Simulation summary

formula & space group & functional & electrons outside the atoms per formula unit \\
\hline
CaMg6Zn6 & P6/mmm & r2SCAN & 0.24 \\
SrLa2MgIr & P4/mmm & r2SCAN & 0.06 \\
Ba7Cu3 & P63mc & r2SCAN & 0.10 \\
Ba4AsSe2 & Cmcm & r2SCAN+rVV10 & 0.13 \\
Sr6PN2 & R-3 & r2SCAN+rVV10 & 0.92 \\
Sc12MgIn3 & P4/mmm & r2SCAN & 0.62 \\
Cs8Br4Cl3 & C2/m & r2SCAN+rVV10 & 0.38 \\
YMg3Ga2 & Immm & r2SCAN & 0.06 \\
hcp europium & - & r2SCAN & 0.03 \\
Sc12AgAl3 & P4/mmm & r2SCAN & 1.73 \\
Ba6Zn2In & Immm & r2SCAN & 0.40 \\
Ba6NiIn2 & P21/c & r2SCAN & 0.23 \\
Y5Zn2Bi & I4/mcm & r2SCAN & 0.27 \\
Y5Al3 & I4/mcm & r2SCAN & 0.03 \\
Ca3Ni2 & R-3 & r2SCAN & 0.05 \\
Y10Sn3As3 & P-62m & r2SCAN & 0.53 \\